DFT results

## GdScBi in I4/mmm, tetragonal
DFT-PBE results
mass per unit volume: 8.09 g/cc
energy relative to the most stable decomposition products: -14 meV/atom
cohesive energy of the solid: 4.09 eV/atom
DOS at EF: 1.50 per eV per atom

## Ti₄In₂CN in P-3m1, trigonal
PBEsol with the coupling to phonons results
Sommerfeld constant γ: 10.47 mJ/(mol K²)

## delafossite CuGaO2 in R-3m, gap: HSE06, wavelength: 589, thickness: 500
r2SCAN with independent particles and HSE06's gap results
ion-clamped dielectric constant within the independent-particle approximation (IPA): 4.55

## Ca₂FePt₃ in P6₃/mmc, hexagonal
DFT-r2SCAN results
net magnetic moment μ: 0.57 Bohr magnetons per atom

## NaCl-type calcium monoselenide, +2% (001) biaxial strain
DFT-PBEsol results
E_strain: 7.481 meV/atom
average in-plane normal stress (+ tensile, − compressive): 2.309 GPa

## Na₄Cu₂OTe₂ in I4/mmm, tetragonal
DFT-r2SCAN results
electronic dielectric constant: 4.31
lowest optic-mode frequency ω_opt,min: -111 cm-1
wavenumber of the highest vibrational mode at the Brillouin zone center with TO–LO splitting: 805 cm-1

## Sc2GaAlO6 in R3
SevenNet-0+D3(BJ) (machine-learned potential) results
C44: 81.95 GPa
highest phonon frequency at q = 0 for the cell used in the calculation: 673.7 cm-1
excess enthalpy over a mechanical mixture of R3 Ga₃AlO₆ and R3 Sc₃AlO₆: 5.416 meV/atom
isotropic Poisson ratio (VRH): 0.307
speed of sound (longitudinal, polycrystalline): 8.069 km/s
aggregate shear-wave velocity VS: 4.257 km/s

## PbAl2I8 in P2/c
r2SCAN+rVV10 results
mass per unit volume: 4.54 g/cc
energy relative to the most stable decomposition products: -13 meV/atom
cohesive energy of the solid: 2.77 eV/atom